DFT results

* MoCd$_2$NaF$_8$ (Cmmm, No. 65): r2SCAN+U electron density of states mass 0.36 m_e, effective density of conduction states at 300 K 5.3e+18 per cm³, distance to the next conduction band of its spin 2.14 eV, distance to the conduction bottom of the other spin 0.14 eV, hole mass 13 m_e, hole density of states mass 12 m_e